First-principles data

- rhombohedral ordered Mg0.5Zn0.5In [R-3m]: DFT-r2SCAN states at the Fermi level 0.31 per eV per atom
- MgPt7Sn2P2 [I4/mmm]: DFT-r2SCAN states at the Fermi level 0.49 per eV per atom
- orthorhombic SrCa6Mg6 [Immm]: DFT-r2SCAN states at the Fermi level 0.80 per eV per atom
- Cr5SnS8 [Cm]: DFT-r2SCAN states at the Fermi level 0.18 per eV per atom
- tetragonal PrNi9In2 [P4/mbm]: DFT-r2SCAN states at the Fermi level 0.77 per eV per atom
- SmAgSi [P-62m]: DFT-r2SCAN states at the Fermi level 0.13 per eV per atom
- orthorhombic Ti4Mn2Si5 [Ibam]: DFT-r2SCAN states at the Fermi level 0.36 per eV per atom
- orthorhombic Lu2FeC4 [Ibam]: DFT-r2SCAN states at the Fermi level 0.018 per eV per atom